First-principles data

HSE predicts that SrIrF6·2H2O [No. 14] has a theoretical band gap of 2.2 eV.

r²SCAN with spin–orbit coupling predicts that V4Rh5Pt4 [No. 87] has an orbital moments (spins along c, V) of 0.009 μB, an orbital moments (spins along c, Pt) of 0.011 μB and an orbital moments (spins along a, V) of 0.014 μB.

r²SCAN predicts that Zr2GaN [No. 166] has a resistivity times mean free path, ρλ (in the basal plane) of 16.71 10⁻¹⁶ Ω m² and a resistivity times mean free path, ρλ (along c) of 16.20 10⁻¹⁶ Ω m².

r²SCAN predicts that Sn3(P2O7)2 [P21/c] (at 300 K) has a median free path (heat carriers) of 24 nm, a median speed (heat carriers) of 1.9 km/s and a median lifetime (heat carriers) of 13 ps.

r²SCAN predicts that a (100)-oriented surface of Bi10O12(SeO4)3 [No. 5] (top layer O, then Bi and, on the other side, top layer BiO, then O) has a mean surface energy of 0.44 J/m², a filled surface states above valence top of 0.19 eV and a mean tensile surface stress averaged over directions of -0.3 N/m.

r²SCAN+rVV10 predicts that CaGa2Se4 [No. 97] has a formation energy of -1.1 eV per atom.

r²SCAN+rVV10 gives R-3m MoB2(10-14) on F-43m ZnS(100) (remark: this method failed a lab check: work of separation) a work of separation of 1.51 J/m².

r²SCAN predicts that ScMnAsO [No. 129] ((001) plane strained biaxially by +0.5%) has a lowest optical phonon at the zone centre (negative if imaginary) of 39.25 cm⁻¹.